At the r2SCAN meta-GGA level, Au2AgZr [Pmmn, #59] shows a volume of the unit cell of 146.3 Å³, a number of atoms in the cell of 8 and a volume per atom of 18.29 Å³.
At the HSE06 hybrid DFT level, CdScTlF6 [P312, #149] shows a volume of the unit cell (9 atoms) of 173.0 Å³.
At the r²SCAN+rVV10 level, Ba(PF6)2 (barium hexafluorophosphate) [P-1, #2] shows a unit-cell volume of 383.4 Å³, a number of formula units Z of 2 and a volume per atom of 12.78 Å³.
At the r²SCAN+rVV10 level, Ag8In7RhTe8Se8 [C2] shows a conventional cell volume of 1876 Å³ and a number of formula units Z of 2.
According to r2SCAN meta-GGA, Ni9Be2Ge4 [I-42m] has a volume of the unit cell of 333.3 Å³, a number of formula units Z of 2 and a volume per atom of 11.11 Å³.
According to r2SCAN meta-GGA, CdMgTe2 [P3m1, #156] has a cell volume V of 138.2 Å³, a number of formula units Z of 1 and a volume per atom of 34.55 Å³.
According to r²SCAN+rVV10, Y3Lu2P4 [R-3m, #166] has a volume of the unit cell (hexagonal axes, 27 atoms) of 636.7 Å³.
According to PET-OMAD-S (machine-learned potential), Sn2Ag3Cu3 [P4mm, #99] has a cell volume V (8 atoms) of 130.2 Å³.
At the r²SCAN+rVV10 level, NiZr2Ge [P21/m, #11] shows a unit cell volume (8 atoms) of 142.1 Å³.
At the PBE+D3 level, Si3C5 [P-43m] shows a cell volume V (Z = 1) of 73.34 Å³ and a volume per atom of 9.168 Å³.
According to r²SCAN+U, WNiCa2O6 [C2/m, #12] has a unit cell volume of 231.2 Å³ and a number of formula units Z of 2.
According to MACE-MPA-0+D3(BJ) (machine-learned potential), WMnSrO6 [P312, #149] has a volume of the conventional unit cell of 123.4 Å³ and a number of formula units Z of 1.